First-principles data

* Sr<sub>4</sub>PbSe<sub>5</sub> (I4/m, tetragonal): DFT (LDA) unit cell volume (Z = 2) 572.3 Å³, volume per atom 28.61 Å³
* Hf<sub>2</sub>ZrSiO<sub>8</sub> (Amm2, orthorhombic): DFT-PBEsol unit cell volume 255.7 Å³, number of atoms in the cell 24
* CuPt-ordered Ga2PAs (R3m): GFN1-xTB (tight binding) unit cell volume (hexagonal axes, 12 atoms) 277.9 Å³
* KLaAl<sub>2</sub>Ge<sub>2</sub> (Pmm2, orthorhombic): DFT-PBEsol unit cell volume 147.8 Å³, number of formula units Z 1
* barite-type BaCrO<sub>4</sub>: vdW-DF2 unit cell volume 398.2 Å³, number of atoms in the cell 24, volume per atom 16.59 Å³
* Cs<sub>2</sub>Pt<sub>3</sub>S<sub>4</sub> (Fmmm, orthorhombic): SevenNet-0+D3(BJ) (machine-learned potential) unit cell volume (36 atoms) 942.1 Å³
* Fe<sub>6</sub>OF<sub>11</sub> (Cm, monoclinic): r²SCAN+U unit cell volume 433.1 Å³, number of atoms in the cell 36, volume per atom 12.03 Å³
* Cs2Co2O5 (R-3): DFT (r2SCAN) unit cell volume (hexagonal axes) 1236 Å³, number of atoms in the cell 54, volume per atom 22.88 Å³
* Ta<sub>2</sub>NiPdAl<sub>2</sub> (C2/m, monoclinic): hybrid DFT (HSE06) unit cell volume 175.3 Å³, number of atoms in the cell 12
* LaTaO<sub>4</sub> (P2/c, monoclinic): DFT-PBE unit cell volume 168.8 Å³, number of formula units Z 2
* Mn<sub>3</sub>SeS<sub>2</sub> (Immm, orthorhombic): DFT (r2SCAN) unit cell volume (Z = 2) 217.7 Å³
* VSi<sub>2</sub> (Fm-3m, cubic): DFT (r2SCAN) unit cell volume 191.9 Å³, number of atoms in the cell 12